{"formula": "tetragonal Al3Pt4SnSr2", "sg": "P-4m2", "xc": "DFT-r2SCAN", "ωp [eV]": 4.73, "Fermi velocity vF (rms) [×10⁵ m/s]": 6.26, "λ × ρ0 [×10⁻¹⁶ Ω m²]": 14.6, "lowest plasma frequency ωp [eV]": 3.09, "Drude plasma energy (maximum over directions) [eV]": 5.36, "ρ0λ along the best axis [×10⁻¹⁶ Ω m²]": 11.4}
{"formula": "monoclinic Ag2O10P2U", "sg": "C2/m", "xc": "DFT-r2SCAN", "P–O nearest-neighbor distance [Å]": 1.52, "U–O nearest-neighbor distance [Å]": 1.79, "Ag–O nearest-neighbor distance [Å]": 2.13}
{"formula": "tetragonal Ca2CuPt3Si4", "sg": "P-4m2", "xc": "DFT-r2SCAN", "incompressibility [GPa]": 131}
{"formula": "cubic HfRuTe", "sg": "F-43m", "xc": "DFT-r2SCAN", "K/G": 2.35, "longitudinal wave velocity [km s⁻¹]": 4.72, "shear sound velocity [km s⁻¹]": 2.46, "mean acoustic wave velocity [km s⁻¹]": 2.76, "θD [K]": 300, "κ_min [W/mK]": 0.72}
{"formula": "trigonal ordered Ga0.5Al0.5P0.75As0.25", "sg": "P3m1", "case": "neutral aluminum-site vacancy (next to 4 P), cell size N_atoms = 32", "xc": "DFT-PBEsol", "maximum local spin moment [μB]": 0.274}
{"formula": "hexagonal Ba2Ge3Si4Sr3", "sg": "P-62m", "xc": "DFT-r2SCAN", "modulus of elasticity in shear [GPa]": 31.5, "modulus of elasticity [GPa]": 77.3, "Poisson's ratio (μ)": 0.23, "theoretical density [g/cm^3]": 4.42, "hydrostatic bulk modulus [GPa]": 47.3, "AU": 0.03}
{"formula": "MgZnHfO4", "sg": "Imma", "xc": "DFT-r2SCAN", "average QTAIM charge of Mg [e]": 1.75, "average QTAIM charge of Zn [e]": 1.34, "average QTAIM charge of Hf [e]": 2.66, "average QTAIM charge of O [e]": -1.44}
{"formula": "trigonal BaLuP2Pd2", "sg": "P-3m1", "xc": "DFT-HSE06", "electronic density of states near the Fermi level (within about 0.2 eV) [states/eV per atom]": 0.179}
{"formula": "rhombohedral Cl12CoSc7", "sg": "R-3", "xc": "DFT-r2SCAN", "energy above the convex hull [meV/atom]": 0.0, "E_coh [eV/atom]": 4.50, "theoretical density [g/cm^3]": 2.84}
{"formula": "hexagonal iridium monoboride", "sg": "P-6m2", "xc": "mTASK", "electronic density of states near the Fermi level (within about 0.2 eV) [states/eV per atom]": 0.358, "average electron speed at the Fermi level [10⁵ m/s]": 4.783}
{"formula": "tetragonal BaGeIr", "sg": "P4/nmm", "xc": "r2SCAN+rVV10", "incompressibility [GPa]": 34}
{"formula": "triclinic AsHgP", "sg": "P-1", "xc": "r2SCAN+rVV10", "remark": "metallic, and in good metals electrons carry most of the heat", "K/G": 2.69, "longitudinal wave velocity [km s⁻¹]": 2.51, "shear sound velocity [km s⁻¹]": 1.25, "mean acoustic wave velocity [km s⁻¹]": 1.41, "θD [K]": 148, "κ_min [W/mK]": 0.35}